[r2SCAN+rVV10] RbCmSe2 [R-3m]: Cm spin moment magnitude (with SOC) = 6.60 μ_B
[r2SCAN+rVV10] Rb2 Rh2 Se6 U1 [C2/m]: abs(m_spin) on U (SOC) = 1.72 μ_B